Crystal, Symmetry, Case, Functional, Longest distance from P to its first shell of neighbours [Å], Strain normal to the (001) plane [%]
In3BP4, "Imm2, no. 44", +2.4% equibiaxial strain in (001), r2SCAN, 2.588, -2.378